Calculated properties

crystal & symmetry & method & remark & result \\
\hline
CaRh2 & Fd-3m & r²SCAN & - & cell volume V 422.2 Å³; number of atoms in the cell 24 \\
Cu3Mg3P4 & P-43m & PET-OMAD-S (machine-learned potential) & - & cell volume V (Z = 1) 174.3 Å³ \\
CsBaBr2Cl & Pnma & GGA-PBE & - & cell volume V 832.8 Å³; number of formula units Z 4; volume per atom 41.64 Å³ \\
GaAlSe3 & Cmc2_1 & r2SCAN+D3(BJ) & - & cell volume V 454.5 Å³; number of atoms in the cell 20 \\
Pa2C2BrCl & P4mm & BEEF-vdW & - & cell volume V 132.3 Å³; number of formula units Z 1 \\
CaCr2As2 & P-3m1 & PET-OMat-S (machine-learned potential) & not the ground state & cell volume V (Z = 1) 107.6 Å³; volume per atom 21.53 Å³ \\
Mg2CdZnO4 & Cm & DFT-LDA & - & cell volume V 199.4 Å³; number of formula units Z 2; volume per atom 12.46 Å³ \\
Heusler TiFe2Sn & - & MACE-MPA-0 (machine-learned potential) & - & cell volume V 220.1 Å³; number of formula units Z 4; volume per atom 13.76 Å³ \\
Ag4ZnCuAl2 & Cmmm & N12 & - & cell volume V (16 atoms) 249.2 Å³; volume per atom 15.58 Å³ \\
Cd3Sn4S3Se4 & R3m & MACE-MPA-0 (machine-learned potential) & - & cell volume V (hexagonal axes, Z = 3) 1039 Å³; volume per atom 24.73 Å³ \\
IrSbP & P21/c & r²SCAN & - & cell volume V (12 atoms) 224.1 Å³ \\
PbSiC2 & P3m1 & PBE+D3(BJ) & - & cell volume V 114.8 Å³; number of formula units Z 2; volume per atom 14.35 Å³ \\
LaZn & Pm-3m & GGA-PBEsol & - & cell volume V 50.18 Å³; number of atoms in the cell 2 \\
V3N & P6_322 & PET-OMat-S (machine-learned potential) & - & cell volume V 92.28 Å³; number of atoms in the cell 8 \\
Cd8Zn4Se5S3Te4 & P1 & PET-MAD-S 1.6 (machine-learned potential) & - & cell volume V 666.0 Å³; number of atoms in the cell 24 \\
Hf5Pd & P4/mmm & r²SCAN & - & cell volume V 125.3 Å³; number of atoms in the cell 6 \\